First-principles data

PBEsol predicts that rock-salt TaC in Fm-3m (at 2.5 GPa) has a C44 of 184.9 GPa, a ν_VRH of 0.230, an aggregate compressional wave velocity VP of 6.744 km/s, a transverse sound velocity vt of the polycrystalline aggregate of 3.993 km/s and a Debye temperature from elastic constants of 594.7 K. Measurements on TaC (B1, Fm-3m) at ambient pressure find a C44 of 153 GPa (single crystal, ultrasonics). Measurements on TaC (Fm-3m) at ambient pressure find a Poisson's ratio of 0.24 (298 K) and a Debye temperature of 573 K (from elastic constants, per gram-atom basis, average or preferred value).